Computed values

r²SCAN run on AlZn2CuSe4 [I-42m], evaluated at temperature T = 300 K finished: median phonon mean free path for heat conduction = 160 nm, median group velocity of heat-carrying phonons = 2.3 km s⁻¹, median relaxation time of heat-carrying phonons = 59 ps
r²SCAN run on Ba3Sn2O7 [I4/mmm], at 300 K finished: median phonon mean free path for heat conduction = 35 nm, median group velocity of heat-carrying phonons = 2.9 km s⁻¹, median relaxation time of heat-carrying phonons = 12 ps
r²SCAN+U run on sodium iron phosphate [Pnma], evaluated at temperature T = 300 K finished: median phonon mean free path for heat conduction = 4.3 nm, median group velocity of heat-carrying phonons = 3.1 km s⁻¹, median relaxation time of heat-carrying phonons = 1.6 ps
r²SCAN+rVV10 run on Ga2BaAs2 [P21/c], evaluated at temperature T = 600 K finished: median phonon mean free path for heat conduction = 17 nm, median group velocity of heat-carrying phonons = 2.1 km s⁻¹, median relaxation time of heat-carrying phonons = 7.7 ps